{"compound": "BaCu2Se2", "space_group": "I4/mmm", "method": "MACE-MPA-0 (machine-learned potential)", "cell volume V (Z = 2) [Å³]": 223.7}
{"compound": "Ag7Cu", "space_group": "C2/m", "method": "DFT-r2SCAN", "cell volume V (Z = 2) [Å³]": 266.0, "volume per atom [Å³]": 16.62}
{"compound": "Cs4Mg2Cd2Sb3As", "space_group": "Fmm2", "method": "DFT-PBEsol", "cell volume V [Å³]": 1637, "number of formula units Z": 4}
{"compound": "B2 MgSc", "space_group": "Pm-3m", "method": "DFT-PBEsol", "cell volume V [Å³]": 45.22, "number of formula units Z": 1}
{"compound": "Pb4Zr3O10", "space_group": "I4/mmm", "method": "HISS", "cell volume V [Å³]": 499.1, "number of atoms in the cell": 34}
{"compound": "YCu4Ga2", "space_group": "I4/mmm", "method": "DFT-PBEsol", "cell volume V [Å³]": 201.8, "number of atoms in the cell": 14, "volume per atom [Å³]": 14.42}
{"compound": "alpha-AuSe", "space_group": "C2/m", "method": "r²SCAN+D4", "cell volume V [Å³]": 381.8, "number of formula units Z": 8}
{"compound": "SrCa3Li2", "space_group": "P4mm", "method": "r²SCAN+SOC", "cell volume V [Å³]": 228.1, "number of formula units Z": 1}
{"compound": "Fe3PdC", "space_group": "Pm-3m", "method": "DFT-HSE06", "cell volume V (5 atoms) [Å³]": 60.73, "volume per atom [Å³]": 12.15}
{"compound": "ZnZr2WO8", "space_group": "I-42m", "method": "DFT-PBEsol", "cell volume V (24 atoms) [Å³]": 257.3}
{"compound": "Ta2W3N5", "space_group": "P-6m2", "method": "PET-OMat-S (machine-learned potential)", "cell volume V (10 atoms) [Å³]": 106.2}
{"compound": "Sc2C3N6", "space_group": "R-3c", "method": "r²SCAN+SOC", "cell volume V (hexagonal axes) [Å³]": 890.5, "number of atoms in the cell": 66, "volume per atom [Å³]": 13.49}
{"compound": "GdCuO2", "space_group": "R-3m", "method": "DFT-r2SCAN", "cell volume V (hexagonal axes) [Å³]": 192.0, "number of atoms in the cell": 12}
{"compound": "Be2GeSiP4", "space_group": "I-4", "method": "SG4", "cell volume V (16 atoms) [Å³]": 266.9, "volume per atom [Å³]": 16.68}
{"compound": "InTe", "space_group": "R3m", "method": "HSE06+D3(BJ)", "cell volume V (hexagonal axes, 12 atoms) [Å³]": 403.7, "volume per atom [Å³]": 33.64}
{"compound": "SO6I2", "space_group": "C2/c", "method": "PET-OMat-S+D3(BJ) (machine-learned potential)", "cell volume V (Z = 4) [Å³]": 596.9, "volume per atom [Å³]": 16.58}